{"compound": "Ca0.35Ba0.65WO4", "space_group": "C2/c", "system": "chemically disordered alloy", "method": "HSE06", "computed band gap with SOC [eV]": 6.03, "computed bowing constant of the band gap [eV]": 0.30}
{"compound": "ScTaPt4", "space_group": "C2/m", "method": "r2SCAN", "computed band gap with SOC [eV]": 0.00}
{"compound": "Ce2BiON", "space_group": "I-4m2", "method": "r2SCAN", "computed band gap with SOC [eV]": 0.00}
{"compound": "Na4InNp3N8", "space_group": "C2/m", "method": "r2SCAN", "computed band gap with SOC [eV]": 0.00}
{"compound": "TaWTe4", "space_group": "Pmn21", "method": "HSE06", "computed band gap with SOC [eV]": 0.00}
{"compound": "Ag0.9Cu0.1AlO2", "space_group": "R-3m", "system": "random alloy", "method": "HSE06", "computed band gap with SOC [eV]": 2.76, "lowest direct bandgap Eg^dir at the computed k-points [eV]": 4.11, "computed bowing constant of the band gap [eV]": 1.23}
{"compound": "La7SbAs5", "space_group": "Cmcm", "method": "r2SCAN+rVV10", "computed band gap with SOC [eV]": 0.00}
{"compound": "Sc6Pt5Zn", "space_group": "Immm", "method": "r2SCAN", "computed band gap with SOC [eV]": 0.00}
{"compound": "Fe3Ir", "space_group": "P63/mmc", "method": "r2SCAN", "computed band gap with SOC [eV]": 0.00}
{"compound": "CoRh2Te4", "space_group": "C2/m", "method": "r2SCAN", "computed band gap with SOC [eV]": 0.00}
{"compound": "ScGeTe", "space_group": "P4/nmm", "method": "HSE06", "computed band gap with SOC [eV]": 0.00}
{"compound": "Sc2PtGa3", "space_group": "Pmm2", "method": "r2SCAN", "computed band gap with SOC [eV]": 0.00}
{"compound": "Ca4IrZn3", "space_group": "Pmm2", "method": "r2SCAN", "computed band gap with SOC [eV]": 0.00}
{"compound": "Ba2In2Sb3", "space_group": "C2/m", "method": "HSE06", "computed band gap with SOC [eV]": 0.00}
{"compound": "Ti2VPt", "space_group": "P4/mmm", "method": "r2SCAN", "computed band gap with SOC [eV]": 0.00}
{"compound": "Na3CmI6", "space_group": "C2", "method": "r2SCAN+rVV10", "computed band gap with SOC [eV]": 2.26}
{"compound": "IrSi2", "space_group": "Cmce", "method": "r2SCAN", "computed band gap with SOC [eV]": 0.00}
{"compound": "K2RhOs3O12", "space_group": "R-3m", "method": "r2SCAN", "computed band gap with SOC [eV]": 0.00}
{"compound": "Ba6Ag2AuO", "space_group": "P21/c", "method": "r2SCAN", "computed band gap with SOC [eV]": 0.00}
{"compound": "Rb2ThPuS4", "space_group": "P2/m", "method": "r2SCAN+rVV10", "computed band gap with SOC [eV]": 0.00}
{"compound": "Y10Ga3Sb3", "space_group": "P-62m", "method": "r2SCAN", "computed band gap with SOC [eV]": 0.00}
{"compound": "Ca3CdHf4O12", "space_group": "R3", "method": "HSE06", "computed band gap with SOC [eV]": 5.73}
{"compound": "Sb3Te2S", "space_group": "P-3m1", "method": "HSE06", "computed band gap with SOC [eV]": 0.13}
{"compound": "CsCu2PtCl8", "space_group": "R-3", "method": "r2SCAN+rVV10", "computed band gap with SOC [eV]": 0.00}